Q: What does DFT (r2SCAN) give for cubic Cl3 Hg1 Rb1 (Pm-3m)?
A: The unit cell volume is 148.4 Å³ and the number of formula units Z is 1.

Q: What does DFT (r2SCAN) give for cubic Al1 H6 Na1 Ru1 (F-43m)?
A: The unit cell volume is 275.4 Å³ and the number of atoms in the cell is 36.